{"compound": "hexagonal Mn6CuSb6", "space_group": "P-62m", "method": "r2SCAN", "magnetic moment [μB per formula unit]": 22.76}
{"compound": "tetragonal Tl2BaSiS4", "space_group": "I-42m", "method": "PBE", "magnetic moment [μB per formula unit]": 0.00}
{"compound": "tetragonal AcPt2Pb2", "space_group": "P4/nmm", "method": "r2SCAN", "magnetic moment [μB per formula unit]": 0.00}
{"compound": "cubic Rb2OsF6", "space_group": "Fm-3m", "method": "r2SCAN-L", "remark": "another spin order may be lower", "magnetic moment [μB per formula unit]": 2.00}